Crystal	Symmetry	Theory	Result
monoclinic Cu2S3Si	-	r2SCAN	stiffness coefficient c46 -1.9 GPa
MgAg2Al2	C2/m	r2SCAN	stiffness coefficient c44 38.7 GPa; stiffness coefficient c55 17.2 GPa; stiffness coefficient c66 48.0 GPa; stiffness coefficient c15 25.9 GPa; stiffness coefficient c25 -0.2 GPa; stiffness coefficient c35 -11.4 GPa